DFT results

## L12 TiCo3 (space group Pm-3m)
r2SCAN results
net magnetization: 0.71 μ_B/atom

## Na4PaU3S8 (space group R-3m)
r2SCAN results
occupation n_6d per Pa atom: 2.5
occupation n_5f per Pa atom: 1.8
normalized first moment of the occupied Pa 5f projected density of states about EF: -1.24 eV
occupation n_6d per U atom: 2.2
occupation n_5f per U atom: 3.0
normalized first moment of the occupied U 5f projected density of states about EF: -0.85 eV

## monoclinic Ba₄PbSeI₂ (space group P2/m), -3% equibiaxial strain in (001)
WC results
strain energy: 7.921 meV per atom
mean biaxial stress (tension positive): -1.049 GPa

## paranatrolite (Na₂Al₂Si₃O₁₀·3H₂O)
r2SCAN results
band gap Eg neglecting spin-orbit coupling (r2SCAN): 5.30 eV

## monoclinic Ba₂CeF₈ (space group C2/m)
r2SCAN results
Ce–F nearest-neighbor distance: 2.16 Å
Ba–F nearest-neighbor distance: 2.63 Å

## Y3O4Br (space group Cmcm), interstitial Y
r2SCAN with HSE06 band edges results
emission FWHM at 300 K for hole capture in charge state +2: 0.61 eV

## cubic GdNiBi (space group F4̄3m), neutral nickel self-interstitial, 24-atom host supercell
PBEsol results
net spin magnetisation per cell: 56.07 Bohr magnetons
highest spin moment of any atom: 6.967 Bohr magnetons

## melt-quenched amorphous hafnium lanthanum strontium aluminum oxide (La/(Hf+La+Sr+Al) = 0.24, Sr/(Hf+La+Sr+Al) = 0.24, Al/(Hf+La+Sr+Al) = 0.21)
r2SCAN+rVV10 results
remark: a learned potential made the glass
average Born effective charge of Al: 2.66 e
average Born effective charge of Hf: 4.55 e
average Born effective charge of La: 4.04 e
average Born effective charge of O: -2.30 e
average Born effective charge of Sr: 2.51 e

## orthorhombic Sb₂O₃ (space group Pccn), Mössbauer signal from 121Sb nuclei
r2SCAN results
Sb Mössbauer isomer shift with respect to InSb: -3.43 mm/s
Sb quadrupole coupling constant: 16.57 mm/s
Vzz(Sb): -37.8 ×10²¹ V/m²
Sb-site field-gradient asymmetry parameter: 0.36

## bilayer of Ti₂PS₂
r2SCAN+rVV10 results
remark: this method failed a lab check: work of separation
separation energy per unit area: 0.371 J/m²

## MoSeS (space group P-6m2)
r2SCAN+rVV10 and r2SCAN results
effective longitudinal optical phonon frequency: 38 meV

## skutterudite IrAs₃
r2SCAN+D3 results
effective isotropic shear modulus μ: 99.3 GPa
E_iso: 244 GPa
aggregate Poisson's ratio: 0.227
stiffness matrix element C11: 294 GPa
stiffness matrix element C12: 76.3 GPa
stiffness matrix element C13: 76.3 GPa

## trigonal Ga₂SnF₈ (space group P3̄m1)
r2SCAN results
11 component of the elastic stiffness tensor in Voigt notation: 95.7 GPa
12 component of the elastic stiffness tensor in Voigt notation: 66.2 GPa
13 component of the elastic stiffness tensor in Voigt notation: 33.1 GPa
33 component of the elastic stiffness tensor in Voigt notation: 180 GPa
44 component of the elastic stiffness tensor in Voigt notation: 14.3 GPa
14 component of the elastic stiffness tensor in Voigt notation: -10.3 GPa

## Li2CdI4 (space group I-42m)
B3LYP+SOC results
remark: without LO-TO splitting
ω_max(Γ): 254 cm-1

## ilmenite-type CoMnO₃
r2SCAN+U results
density: 5.55 g/cc
energy relative to competing phases: -7 meV per atom

## tetragonal Dy₂Mo₃O₁₂ (space group P4̄2₁m)
r2SCANh, of the electrons alone, at long wavelengths results
optical anisotropy Δn: 0.044
n: 1.772

## V3Mn2Co (space group P4/mmm)
SevenNet-0 (machine-learned potential) results
lowest zone-center optical phonon frequency (negative if imaginary): 77.54 cm-1

## triclinic C₂₀H₁₅FN₂O₂ (space group P1̄)
r2SCAN+rVV10 results
average volume per atom: 9.3 Å³/atom

## trigonal CaAl₁₂Si₄O₂₇ (space group P3̄)
r2SCAN results
percent change in lattice parameter a per 1% change in volume: 0.33
percent change in lattice parameter c per 1% change in volume: 0.35

## MnTiO3 (space group R3c)
r2SCAN+U results
Psp: 90.7 μC/cm²
upper bound on the polarization switching barrier: 40.3 meV per atom
potential-well depth of the polar phase (upper limit): 40.3 meV per atom
upper bound on the ideal switching field: 10.3 MV/cm
energy of the nonpolar reference structure relative to the polar phase: 40.3 meV per atom

## rhombohedral Pt₃InSn (space group R3̄m), partner: GaN(10-10)
r2SCAN+rVV10 results
W_adh with GaN(101̄0) (DFT, r²SCAN+rVV10): 1.45 J/m²

## Zr5Fe4Co (space group P4/mmm), (110) surface, 8.9 Å film
PBEsol results
density of states within about 0.2 eV of the Fermi energy: 0.944 states/eV per atom
spin polarisation near the Fermi level: -31.02 %
highest spin moment of any atom: 1.048 Bohr magnetons

## orthorhombic SnGeS₂ (space group Pmn2₁)
r2SCAN+rVV10 and r2SCAN results
wavenumber of the most intense infrared band: 188 cm-1
intensity of the strongest infrared line: 898 km/mol
sum of IR intensities: 2619 km/mol
ωLO,max: 331 cm-1

## Ag2CuAsTe4 (space group I-4)
MACE-MPA-0 (machine-learned potential) results
average volume per atom: 30.7 Å³/atom